{"compound": "trigonal tellurium", "space_group": "P3121, No. 152", "system": "-1.5% uniaxial strain along [1-100]", "method": "PBE+D3(BJ)", "lowest Γ-point phonon frequency excluding acoustic modes (imaginary reported as negative) [cm-1]": 79.19}
{"compound": "Al4As3P", "space_group": "P-43m", "method": "PBEsol", "enthalpy of formation [eV atom⁻¹]": -0.46}
{"compound": "Ti3W3Al2", "space_group": "R32", "method": "r2SCAN", "C33 [GPa]": 280.1, "C44 [GPa]": 78.26, "Poisson's ratio (Voigt–Reuss–Hill average)": 0.326, "polycrystalline longitudinal elastic wave velocity v_l [km/s]": 5.286, "shear sound speed (polycrystalline) [km/s]": 2.684, "Debye temperature from elastic wave velocities [K]": 357.3}
{"compound": "Al1 In1 N2", "space_group": "P3m1, No. 156", "method": "PBEsol", "electron effective mass [m0]": 0.14}
{"compound": "Br2 Rb1 Tl1", "space_group": "Fm-3m, No. 225", "method": "G₀W₀@r²SCAN (with r²SCAN's spin-orbit coupling added)", "computed G0W0+SOC direct band gap [eV]": 5.39, "computed energy difference between the lowest direct and fundamental quasiparticle gaps (G₀W₀ including spin–orbit coupling) [eV]": 0.36}
{"compound": "Mg2 Mo3 O8", "space_group": "P63mc, No. 186", "method": "r²SCAN+U", "enthalpy of formation [eV atom⁻¹]": -2.29}
{"compound": "P1 Sb1 Sr1", "space_group": "P4/nmm, No. 129", "system": "+2.4% biaxial strain in the (001) plane, other dimensions held", "method": "PBE+D3", "remark": "doubtful: the k-mesh, or the interpolation on it, may be too coarse", "density of states within about 0.2 eV of the Fermi energy [states/eV per atom]": 0.117}
{"compound": "Ag1 Bi2 Cs1 S4", "space_group": "Cmc21, No. 36", "method": "r²SCAN+D3", "enthalpy of formation [eV atom⁻¹]": -0.62}